DFT results

Compound & Symmetry & Theory & Remark & Total magnetic moment [μB per formula unit] \\
\hline
NaTbS2 & No. 166 & PBEsol+SOC & other calculations of this phase find no net moment & 5.93 \\
PbYCuS3 & No. 63 & r2SCAN+rVV10 & - & 0.00 \\
LuCu2O4 & No. 88 & PBEsol & other calculations of this phase find no net moment & 0.85 \\
Hf2Hg2B3 & No. 166 & r2SCAN & - & 0.00 \\
CsZnSb & No. 187 & r2SCAN+rVV10 & - & 0.00 \\
VMnO3 & No. 155 & PBEsol & another spin order may be lower & 6.00 \\
BaZn(CO3)F2 & No. 176 & r2SCAN & - & 0.00 \\
CoAg & No. 187 & r2SCAN & another spin order may be lower & 1.81 \\